crystal, space group, functional, remark, result
Sc₂TcOs, Fm3̄m, r2SCAN, -, net magnetic moment 0.00 μB/formula unit
Ag₂ZnSiSe₂S₂, C2, r2SCAN, -, total spin moment 0.00 μB/formula unit
RbFeO₂ (rubidium ferrite), I4̄2d, r2SCAN, -, total spin moment per formula unit 0.00 μB
Ho₄Mg₃Ni₂, P2/m, r2SCAN, 4f moments left out, magnetic moment 0.00 μB per formula unit
Ba₂Sr(PO₄)₂, R3̄m, r2SCAN, -, net moment per formula unit 0.00 μB
Mn₇Ga₂O₆, C2/m, r2SCAN, another spin order may be lower, net magnetic moment 28.01 μB/formula unit
KNp₂Cl₈, P1̄, r²SCAN+U, -, total magnetic moment per formula unit 7.00 μB
Cu2TiO4, I41/amd, r2SCAN, -, magnetic moment per formula unit 0.00 μB